Computed values

* titanium azide trichloride (Ti(N3)Cl3) [P-1]: r²SCAN+rVV10 shifted to the HSE06 gap refractive index n at 32° from [100] (λ = 589 nm) 1.99, index of refraction at 44° to the b-axis for a wavelength of 589 nm 2.04, index of refraction at 46° to the b-axis for a wavelength of 589 nm 2.47
* AgTa(AsO4)2 [P-3m1]: r²SCAN shifted to the HSE06 gap ordinary refractive index at 589 nm 1.88, refractive index for 589 nm light polarised parallel to the c-axis 1.95
* Ba2ZnTeS5 [Cmc21]: r²SCAN+rVV10 shifted to the HSE06 gap index of refraction along a at a wavelength of 589 nm 3.57, refractive index along the b axis at 589 nm 3.02, refractive index for 589 nm light polarised parallel to the c-axis 3.08
* Ba2DyWO6 [C2/m]: r²SCAN+U shifted to the HSE06 gap refractive index n at 9° from [100] (λ = 589 nm) 2.24, refractive index along the b axis at 589 nm 2.32, principal refractive index at 589 nm (axis nearly normal to the ab plane) 2.32
* aluminium titanate (Al2TiO5) [Cmc2_1]: r²SCAN shifted to the HSE06 gap index of refraction along a at a wavelength of 589 nm 1.94, refractive index along the b axis at 589 nm 1.99, refractive index for 589 nm light polarised parallel to the c-axis 1.92; vs experiment: Al2TiO5 (Cmcm): refractive index = 2.06 (at 589 nm, greatest principal value)
* C16H15N3O5 [P-1]: r²SCAN+rVV10 shifted to the HSE06 gap index of refraction at 589 nm for light polarized 46° from the c-axis 1.71, refractive index n at 41° from [100] (λ = 589 nm) 1.76, index of refraction at 16° to the b-axis for a wavelength of 589 nm 1.96
* C16H10F4I2N6O2 [P-1]: r²SCAN+rVV10 shifted to the HSE06 gap refractive index n at 44° from [100] (λ = 589 nm) 1.63, index of refraction at 28° to the b-axis for a wavelength of 589 nm 1.87, refractive index n at 47° from [100] (λ = 589 nm) 2.08
* RbRhSe2 [R-3m]: r²SCAN shifted to the HSE06 gap ordinary refractive index at 589 nm 4.65, refractive index for 589 nm light polarised parallel to the c-axis 3.08
* Tl2Sc2PaSe6 [C2/m]: r²SCAN+rVV10 shifted to the HSE06 gap index of refraction at 11° to the b-axis for a wavelength of 589 nm 2.61, index of refraction at 589 nm for light polarized 39° from the c-axis 2.63, refractive index n at 25° from [100] (λ = 589 nm) 2.76
* C10H26Cl2MgN6O8 [P-1]: r²SCAN+rVV10 shifted to the HSE06 gap index of refraction at 32° to the b-axis for a wavelength of 589 nm 1.52, index of refraction at 589 nm for light polarized 35° from the c-axis 1.71, refractive index n at 18° from [100] (λ = 589 nm) 1.84
* Li4Mn3O7 [P-1]: r²SCAN+U shifted to the HSE06 gap refractive index n at 32° from [100] (λ = 589 nm) 2.07, index of refraction at 22° to the b-axis for a wavelength of 589 nm 2.20, index of refraction at 589 nm for light polarized 32° from the c-axis 2.33
* C2H6N4NaO4P [C2/c]: r²SCAN+rVV10 shifted to the HSE06 gap refractive index n at 5° from [100] (λ = 589 nm) 1.59, refractive index along the b axis at 589 nm 1.60, principal refractive index at 589 nm (axis nearly normal to the ab plane) 1.68
* CdThTeO6 [P-31c]: r²SCAN shifted to the HSE06 gap ordinary refractive index at 589 nm 1.96, refractive index for 589 nm light polarised parallel to the c-axis 1.93
* Cs3LaTb2Te6 [C2/m]: r²SCAN+rVV10 shifted to the HSE06 gap index of refraction at 589 nm for light polarized perpendicular to the ab-plane 2.60, refractive index along the b axis at 589 nm 2.81, index of refraction along a at a wavelength of 589 nm 2.81
* V2P2O7 [C2/m]: r²SCAN+U shifted to the HSE06 gap refractive index n at 32° from [100] (λ = 589 nm) 1.74, index of refraction at 589 nm for light polarized 43° from the c-axis 1.76, refractive index along the b axis at 589 nm 1.77
* Rb3Ce2YSe6 [C2/m]: r²SCAN+rVV10 shifted to the HSE06 gap index of refraction at 589 nm for light polarized perpendicular to the ab-plane 2.05, refractive index along the b axis at 589 nm 2.15, index of refraction along a at a wavelength of 589 nm 2.15
* SrThBr6 [C2/m]: r²SCAN+rVV10 shifted to the HSE06 gap refractive index along the b axis at 589 nm 1.84, index of refraction at 589 nm for light polarized 13° from the c-axis 1.87, refractive index n at 29° from [100] (λ = 589 nm) 1.87
* AgAs2 [P2_1/c]: r²SCAN shifted to the HSE06 gap refractive index n at 43° from [100] (λ = 589 nm) 3.59, index of refraction at 589 nm for light polarized 20° from the c-axis 4.39, refractive index along the b axis at 589 nm 4.72
* Rb2ThBr5Cl [I4mm]: r²SCAN+rVV10 shifted to the HSE06 gap ordinary refractive index at 589 nm 1.82, refractive index for 589 nm light polarised parallel to the c-axis 1.81
* CaAc2H8 [Immm]: r²SCAN shifted to the HSE06 gap index of refraction along a at a wavelength of 589 nm 2.39, refractive index along the b axis at 589 nm 2.31, refractive index for 589 nm light polarised parallel to the c-axis 2.34
* BaAgAuGeSe4 [C2]: r²SCAN+rVV10 shifted to the HSE06 gap refractive index along the b axis at 589 nm 2.86, index of refraction at 589 nm for light polarized 23° from the c-axis 3.16, refractive index n at 64° from [100] (λ = 589 nm) 3.20
* Sr2Bi2O5 [Ima2]: r²SCAN shifted to the HSE06 gap index of refraction along a at a wavelength of 589 nm 2.33, refractive index along the b axis at 589 nm 2.33, refractive index for 589 nm light polarised parallel to the c-axis 2.28
* BaFeSn2F8 [P-1]: r²SCAN+U shifted to the HSE06 gap refractive index n at 35° from [100] (λ = 589 nm) 1.74, index of refraction at 29° to the b-axis for a wavelength of 589 nm 1.77, index of refraction at 589 nm for light polarized 34° from the c-axis 1.81
* FrLiPo [P4/nmm]: r²SCAN+rVV10 shifted to the HSE06 gap ordinary refractive index at 589 nm 2.68, refractive index for 589 nm light polarised parallel to the c-axis 2.60
* Cs2SnBr5F [I4mm]: r²SCAN+rVV10 shifted to the HSE06 gap ordinary refractive index at 589 nm 1.88, refractive index for 589 nm light polarised parallel to the c-axis 1.83
* TlPO3 [P21/c]: r²SCAN shifted to the HSE06 gap refractive index along the b axis at 589 nm 1.82, index of refraction at 589 nm for light polarized 51° from the c-axis 1.84, refractive index n at 30° from [100] (λ = 589 nm) 1.88
* AlTi2O4 [I-4]: r²SCAN+U shifted to the HSE06 gap ordinary refractive index at 589 nm 1.26, refractive index for 589 nm light polarised parallel to the c-axis 2.56
* TlFe(AsO4)2 [I-4m2]: r²SCAN+U shifted to the HSE06 gap ordinary refractive index at 589 nm 2.11, refractive index for 589 nm light polarised parallel to the c-axis 2.22
* Ba(SH)2 [Pnma]: r²SCAN shifted to the HSE06 gap index of refraction along a at a wavelength of 589 nm 1.86, refractive index along the b axis at 589 nm 1.86, refractive index for 589 nm light polarised parallel to the c-axis 1.91
* In4Al2Sb3As3 [P-4m2], +2.4% equibiaxial strain in (001): TASK (remark: doubtful) refractive index at 589 nm 3.538, extinction coefficient k at 589 nm 0.473
* Li3TiF8 [Cmcm]: r²SCAN shifted to the HSE06 gap index of refraction along a at a wavelength of 589 nm 1.48, refractive index along the b axis at 589 nm 1.67, refractive index for 589 nm light polarised parallel to the c-axis 1.49
* ZrV4S8 [P63/mmc]: r²SCAN shifted to the HSE06 gap ordinary refractive index at 589 nm 4.10, refractive index for 589 nm light polarised parallel to the c-axis 3.32